Calculated properties

Task: estimate the DFT (PBEsol) result for BaMo2F8 (space group Immm) (remark: not the ground state).
Answer: cell volume (Z = 2) 319.9 Å³

Q: What does DFT (PBEsol) give for trigonal Co3RhNi2 (space group P3m1)?
A: The cell volume (6 atoms) is 66.64 Å³.

Q: What does r2SCAN meta-GGA give for HfGeF8 (space group C2/c)?
A: The cell volume is 548.4 Å³, the number of formula units Z is 4 and the volume per atom is 13.71 Å³.

Task: estimate the DFT (PBEsol) result for tetragonal YScInN3 (space group I4mm).
Answer: cell volume 153.2 Å³ and number of atoms in the cell 12